{"compound": "La5Se4S", "space_group": "I4/mmm", "system": "(100) surface, 4.2 Å film", "method": "DFT-r2SCAN", "workfunction [eV]": 2.4}
{"compound": "Zr3N", "space_group": "R-3c, no. 167", "method": "DFT-r2SCAN", "r2SCAN electron-phonon resistivity at 300 K in the lowest-resistivity direction, including any SOC correction [uOhm cm]": 48.04}
{"compound": "CuPdTe3", "space_group": "P21/m", "method": "r²SCAN+rVV10", "ħω_p (intraband, unscreened) [eV]": 2.77, "smallest principal value of unscreened ħω_p [eV]": 1.75, "lowest plasmon excitation energy [eV]": 16.91, "localised surface plasmon Q factor (−ε1/ε2) for 633 nm light": 0.55, "solar absorptance of an opaque sample [%]": 36, "visible light transmission (VLT) through a 10 nm film [%]": 26}
{"compound": "Rb2NaCu2F7", "space_group": "I4/mmm, no. 139", "method": "DFT-r2SCAN", "distance between the nearest copper and fluorine atoms [angstrom]": 1.90, "distance between the nearest sodium and fluorine atoms [angstrom]": 2.73, "distance between the nearest rubidium and fluorine atoms [angstrom]": 2.85}